First-principles data

* C17H16N4 in Pc: r2SCAN+rVV10 shifted to the HSE06 gap refractive index extrapolated to infinite wavelength 2.11, electronic contribution to the dielectric constant 4.46, long-wavelength refractive-index anisotropy 0.968, birefringence (λ = 589 nm) 4.833, direct absorption onset at α = 1 μm⁻¹ 1.86 eV
* Cs2Pu3RuO12 in C2/m: r2SCAN shifted to the HSE06 gap refractive index extrapolated to infinite wavelength 2.40, electronic contribution to the dielectric constant 5.74, index of refraction at 589 nm 2.83, long-wavelength refractive-index anisotropy 0.130, birefringence (λ = 589 nm) 0.307, direct absorption onset at α = 1 μm⁻¹ 2.03 eV